DFT results

r2SCAN meta-GGA gives PdPt$_{3}$Th$_{4}$ (space group Pmm2) a 6d orbital population per Th atom (occupied states) of 2.7, an E$_{F}$-referenced center of mass of the occupied Th 6d partial DOS of -2.79 eV, a 5f orbital population per Th atom (occupied states) of 0.5, an E$_{F}$-referenced center of mass of the occupied Th 5f partial DOS of -2.48 eV, a 4d orbital population per Pd atom (occupied states) of 9.1 and an E$_{F}$-referenced center of mass of the occupied Pd 4d partial DOS of -3.95 eV.
r2SCAN meta-GGA predicts that amorphous SiO$_{2}$/largely crystalline HfO$_{2}$ with a mixed oxide layer of 50% Gd and 50% Nb (remark: a learned potential made the glass) has a shift in threshold voltage of -0.213 V, an added thickness of 3.031 Å and an energy difference ΔE per cation relative to the parent oxide crystal of -0.176 eV.
r2SCAN meta-GGA gives clinosafflorite (As$_{2}$Co) (600 K) a wavenumber below which vibrational modes carry 50% of the heat current of 93 cm-1 and a wavenumber below which vibrational modes carry 90% of the heat current of 205 cm-1.
SCAN gives Al$_{4}$As$_{4}$CdS (space group R3m) (remark: doubtful: it includes the strain energy of another functional's geometry) a ΔE$_{f}$ of -0.65 eV per atom.
HSE06 hybrid DFT gives CdMgO$_{2}$Sc$_{4}$ (space group R$\bar{3}$m) (1/1 SL) an electronic DOS in a window of about ±0.4 eV centered on the Fermi energy of 0.449 states/eV per atom.
r2SCAN+rVV10 gives C$_{8}$H$_{7}$BrClNO (space group P2$_{1}$/c) a hole effective mass along b of 1.2 m_e and an a-axis hole mass m$_{h}$,a of 8.7 m_e.
r2SCAN+rVV10 predicts that cubic indium phosphide (100) covered by tetragonal iron platinum (001) has a shortest interatomic distance across the interface of 2.31 Å and an interfacial dipole shift of -1.30 eV.
HSE06+SOC gives GeS$_{4}$Sc$_{2}$ (space group Pnma) an intrinsic S$_{aa}$(900 K) of -742 μV/K.
r2SCAN+D3(BJ) gives La2B2O4SeS (space group Cm) (remark: doubtful: it includes the strain energy of another functional's geometry) a ΔE$_{f}$ of -2.77 eV per atom.
r2SCAN meta-GGA predicts that the (13$\bar{1}$) facet of Cu$_{2}$HfO$_{3}$ (space group Cm) has an E$_{surf}$ of 0.90 J/m^2.
r2SCAN+SOC predicts that the (110) surface of TiSe (space group Pnma) (7.5 Å film) has a surface EA of 3.82 eV.
r2SCAN meta-GGA predicts that NbPd5Zn (space group P4/mmm) has a ΔE$_{f}$ of -0.42 eV per atom.